With r2SCAN+rVV10, we obtain for tetrafluorophosphorane in Pbcm a magnetic moment of 0.00 μB per formula unit.
With r2SCAN, we obtain for tetragonal perovskite SnTiO3 a magnetic moment of 0.00 μB per formula unit.
With r2SCAN, we obtain for InAu3 in P6_3/mmc a magnetic moment of 0.00 μB per formula unit.
With r2SCAN+U, we obtain for CoPtCrO6 in C2/c a magnetic moment of 3.00 μB per formula unit.
With r2SCAN+rVV10, we obtain for MgAl2Te4 in R-3m a magnetic moment of 0.00 μB per formula unit.
With r2SCAN, we obtain for LiSc8N4H7F20 in P1 a magnetic moment of 0.00 μB per formula unit.
Calculations on MnMg4O5 in R-3m with r2SCAN+U yield a magnetic moment of 0.00 μB per formula unit.
With r2SCAN+rVV10, we obtain for Th7Te12 in P-6 a magnetic moment of 0.15 μB per formula unit.